BaMnH9 (#194) by DFT (r2SCAN) → mean on site force constant (Ba) 69 N/m, mean on site force constant (Mn) 1012 N/m, mean on site force constant (H) 98 N/m
Nb2Co2AlBi (I-42d) by DFT (r2SCAN) → mean on site force constant (Nb) 212 N/m, mean on site force constant (Co) 194 N/m, mean on site force constant (Al) 152 N/m, mean on site force constant (Bi) 221 N/m